Calculations on Cu2PS4 (space group No. 121) with r²SCAN yield a log moment slope with log volume of 1.42 and a hydrostatic bulk modulus of 48.8 GPa.
With r²SCAN, we obtain for Mn3Co20B6 (space group No. 225) a log moment slope with log volume of 1.40 and a hydrostatic bulk modulus of 202 GPa.
With r²SCAN, we obtain for Fe2B7 (space group Pbam) a log moment slope with log volume of 2.76 and a hydrostatic bulk modulus of 261 GPa.
With r²SCAN, we obtain for Hf3Co2Rh (space group P4/mmm) a log moment slope with log volume of 1.45 and a hydrostatic bulk modulus of 163 GPa.
With r2SCAN+U, we obtain for MnCr2MoO8 (space group No. 65) a log moment slope with log volume of 0.65 and a hydrostatic bulk modulus of 229 GPa.
With r²SCAN, we obtain for Sc3MgC (space group No. 221) a log moment slope with log volume of -0.49 and a hydrostatic bulk modulus of 88.1 GPa.
Calculations on LaZn2 (space group No. 191) with r²SCAN yield a log moment slope with log volume of 7.39 and a hydrostatic bulk modulus of 46.6 GPa.
With r²SCAN, we obtain for MoCo2Pt (space group No. 119) a log moment slope with log volume of 1.82 and a hydrostatic bulk modulus of 231 GPa.
With r²SCAN, we obtain for CoPd3Zn4 (space group No. 123) a log moment slope with log volume of 0.57 and a hydrostatic bulk modulus of 153 GPa.
Calculations on Sc2NiSi2 (space group No. 12) with r²SCAN yield a log moment slope with log volume of 0.25 and a hydrostatic bulk modulus of 124 GPa.
Calculations on Co5Pd (space group Cmmm) with r²SCAN yield a log moment slope with log volume of 0.35 and a hydrostatic bulk modulus of 198 GPa.
Calculations on RhPd9Cu2 (space group No. 123) with r²SCAN yield a log moment slope with log volume of 3.03 and a hydrostatic bulk modulus of 181 GPa.
Calculations on Th6Mn23 (space group No. 225) with r²SCAN yield a log moment slope with log volume of 0.74 and a hydrostatic bulk modulus of 68.2 GPa.
With r²SCAN, we obtain for Zr2Co3Cu (space group No. 194) a log moment slope with log volume of 1.57 and a hydrostatic bulk modulus of 148 GPa.
Calculations on CuSeO4 (space group No. 2) with r²SCAN yield a log moment slope with log volume of 0.00 and a hydrostatic bulk modulus of 21.3 GPa.
Calculations on BaIr2O6 (space group No. 162) with r²SCAN yield a log moment slope with log volume of 1.51 and a hydrostatic bulk modulus of 81.7 GPa.
Calculations on Fe3PdSb8 (space group P2/m) with r²SCAN yield a log moment slope with log volume of 3.16 and a hydrostatic bulk modulus of 77.7 GPa.
With r²SCAN, we obtain for C15 TiCo2 (space group No. 227) a log moment slope with log volume of 1.70 and a hydrostatic bulk modulus of 180 GPa.
With r²SCAN, we obtain for MnIr5 (space group No. 10) a log moment slope with log volume of 1.22 and a hydrostatic bulk modulus of 310 GPa.
With r²SCAN, we obtain for Zr2Mn3Ir (space group R-3m) a log moment slope with log volume of 1.43 and a hydrostatic bulk modulus of 127 GPa.
Calculations on Ta2NbTe2Se4 (space group No. 156) with r2SCAN+rVV10 yield a log moment slope with log volume of 0.53 and a hydrostatic bulk modulus of 30.9 GPa.
Calculations on TiNbZn6 (space group No. 123) with r²SCAN yield a log moment slope with log volume of 5.37 and a hydrostatic bulk modulus of 120 GPa.
With r²SCAN, we obtain for Ti6NbSn (space group No. 38) a log moment slope with log volume of 2.61 and a hydrostatic bulk modulus of 113 GPa.
With r²SCAN, we obtain for Ti2VCo (space group No. 123) a log moment slope with log volume of 2.23 and a hydrostatic bulk modulus of 126 GPa.